First-principles data

## Mg2SnGeO6 (C2/m)
r2SCAN+D3(BJ)-ATM results
⟨ε∞⟩: 3.734
directionally averaged long-wavelength refractive index: 1.932

## La2Si3O9 (C2/m), (001) surface, a half-occupied layer of O termination above 2 O and Si
r2SCAN results
surface energy: 1.0 J/m²

## Mo2RhIr (Pmm2), (011) surface, Mo termination above Ir
r2SCAN results
vacuum work function: 4.4 eV

## SrMg2F6 (P-31m)
PET-MAD-S 1.6+D3(BJ) (machine-learned potential) results
volume per atom: 13 Å^3/atom

## La2AgCuO2Te2 (P-4m2)
r2SCAN results
ΔEf: -2.1 eV per atom

## CaCrO3 (P4/mbm)
r2SCAN+U results
bulk elastic modulus: 195 GPa
lab value: CaCrO3 (perovskite, Pnma): bulk modulus = 189 GPa (298 K, high-pressure x-ray diffraction)

## Zn2(O2)F4 (C2/m)
r2SCAN+rVV10 results
volume per atom: 13 Å^3/atom

## sulvanite-type Cu3VSe4
r2SCAN results
first moment of the normalized copper partial phonon density of states: 145 1/cm
first moment of the normalized vanadium partial phonon density of states: 297 1/cm
first moment of the normalized selenium partial phonon density of states: 166 1/cm

## Rb2KTlBr4 (P2/m)
PBEsol results
wavenumber of the lowest-lying optical phonon at the Brillouin zone centre (negative if imaginary): 28.92 1/cm
⟨ε∞⟩: 3.072
directionally averaged long-wavelength refractive index: 1.753

## alpha-Al2O3, lanthanum replacing aluminum paired with hafnium replacing aluminum
HSE06 results
net magnetic moment of the defect with charge +2: 1 μ_B
net magnetic moment of the defect with charge +1: 0 μ_B
net magnetic moment of the defect with charge 0: 1 μ_B
net magnetic moment of the defect with charge -1: 2 μ_B

## BaMgVF6 (P-31c)
HSE06 results
high-frequency dielectric constant ε∞: 2.07
refractive index: 1.44
double refraction: 0.004
below-bandgap Fresnel reflectance: 0.032
electronic polarisability: 8.83 Å³ per formula unit

## cubic ScB12, under 6 GPa
BEEF-vdW results
electronic DOS in a window of about ±0.4 eV centered on the Fermi energy: 0.080 states/eV per atom

## Sr4CrNb3O12 (Im-3m)
r2SCAN+U results
bulk elastic modulus: 183 GPa

## Ag2SF (Imma)
r2SCAN results
plasma frequency ωp: 3.31 eV
Fermi velocity vF (rms): 4.26 ×10⁵ m/s
ρ·λ: 19.9 ×10⁻¹⁶ Ω m²
minimum plasma energy ħω_p: 1.89 eV
maximum plasma frequency: 4.44 eV
ρλ along the most favorable axis: 11.2 ×10⁻¹⁶ Ω m²

## Cs2TlV3F12 (P-1)
r2SCAN+U results
electron density-of-states effective mass: 11 m_0
CB effective density of states at 300 K: 8.9e+20 cm^-3
gap to the next-higher conduction band in the same spin channel: 0.00 eV
separation between Ec↑ and Ec↓: 1.26 eV
hole mass: 20 m_0
m*_DOS,h: 7.6 m_0

## MgNbNi2Sn2 (R3m)
r2SCAN results
elastic stiffness constant C11: 182 GPa
elastic stiffness constant C12: 82.8 GPa
elastic stiffness constant C13: 81.2 GPa
elastic stiffness constant C33: 175 GPa
elastic stiffness constant C44: 66.2 GPa
elastic stiffness constant C14: 1.8 GPa

## CaCuBi (P63/mmc), (10-12) surface, CuBi termination above 2 Ca
r2SCAN+rVV10 results
surface energy: 0.8 J/m²

## trigonal SiO2(10-10)/aragonite-type LaBO3(100) stack
r2SCAN+rVV10 results
shortest interatomic distance across the interface: 1.62 angstrom

## YRh2Sn (I4/mmm)
r2SCAN results
yttrium electric field gradient (Vzz): -0.55 ×10²¹ V/m²
asymmetry parameter of the electric field gradient at Y: 0.00
rhodium electric field gradient (Vzz): -0.45 ×10²¹ V/m²
asymmetry parameter of the electric field gradient at Rh: 0.00
tin electric field gradient (Vzz): -0.79 ×10²¹ V/m²
asymmetry parameter of the electric field gradient at Sn: 0.00

## ordered Zr0.5Ti1.5Pd (P4mm)
r2SCAN results
zirconium electric field gradient (Vzz): -1.80 ×10²¹ V/m²
asymmetry parameter of the electric field gradient at Zr: 0.00
Zr quadrupolar coupling constant CQ (absolute value): 7.66 MHz
highest nuclear quadrupole resonance frequency of zirconium: 2.30 MHz

## AlWO4 (Immm), temperature: 300
Boltzmann equation in r2SCAN results
average κL (r2SCAN, 300 K): 23.5 W/mK
κ_lat along the lowest-conductivity axis (T = 300 K, BTE, r²SCAN): 13.65 W/mK
max/min LTC anisotropy at 300 K (DFT-r2SCAN + BTE): 2.30
average relative linewidth ⟨Γ/ω⟩ at 300 K from the r2SCAN phonon Boltzmann equation: 1.25 %
proportion of κL due to wave-like phonon tunnelling at 300 K (Boltzmann equation, r2SCAN): 2.42 %

## CsRb2Cl3 (Immm)
r2SCAN+rVV10 shifted to the HSE06 gap results
E_onset (direct absorption, α = 1/μm): 6.31 eV
theoretical E_onset − Eg: 0.06 eV
E_onset (direct absorption, α = 10/μm): 7.02 eV
optical absorption coefficient for vertical transitions at a wavelength of 589 nm: 0.00 per μm
limiting efficiency of a 0.5-micrometre-thick solar cell based on the direct absorption spectrum: 0.0 %

## Bi4Nb2O11 (P-1), hole transport
HSE06+SOC results
remark: The holes are so heavy that they may hop rather than move in bands, which the calculation assumes
Seebeck coefficient S at T = 600 K and doping concentration 1e+18 cm⁻³: 756 μV K⁻¹
Seebeck coefficient S at T = 600 K and doping concentration 1e+19 cm⁻³: 557 μV K⁻¹
Seebeck coefficient S at T = 600 K and doping concentration 1e+20 cm⁻³: 358 μV K⁻¹
Seebeck coefficient S at T = 600 K and doping concentration 1e+21 cm⁻³: 157 μV K⁻¹

## Ag2GaBO4 (I-4), strontium replacing silver, lattice site 2a (0 0 0), host decomposition products as atomic reservoirs
r2SCAN with HSE06 band edges results
remark: further charges may be stable
charge-state +1 formation energy (EF at the VB maximum): 0.42 eV
charge-state 0 formation energy (EF at the VB maximum): 2.46 eV

## Na3AcSc2Te6 (C2/m)
r2SCAN+rVV10 results
ΔE_hull: 29 meV per atom
E_coh per atom: 4.02 eV per atom
ρ: 5.12 g/cm3
formation energy per atom including spin-orbit coupling: -1.453 eV per atom

## AgHg2AlS4 (I-42m), Li on Hg's site, in the growth that favours it most
r2SCAN with HSE06 band edges results
remark: further charges may be stable
formation energy ΔEf with the Fermi level at the center of the bandgap: 0.32 eV

## CaMgAsI (R-3m)
r2SCAN+D3(BJ) results
reciprocal of the direction-averaged inverse hole effective mass: 0.576 m_0

## CsKNpS3 (C2/c)
r2SCAN+rVV10 results
magnetic moment at the Np site: 2.86 μ_B

## Ba6Te3SeS2 (C2/m), hydrogen interstitial
r2SCAN+rVV10 with HSE06 band edges results
(+1/-1) CTL above the VBM: 1.27 eV
(+1/-1) CTL below the CBM: 1.08 eV

## FeF4 (P21/c)
r2SCAN+U+rVV10 results
closest Fe–F contact distance: 1.71 angstrom

## ZrNbRuC (P-6m2)
r2SCAN-L results
ΔEf: -0.5 eV per atom

## Na4OI2 (I4/mmm), (001) surface, ending in I over Na
r2SCAN results
theoretical Eg,surf: 3.01 eV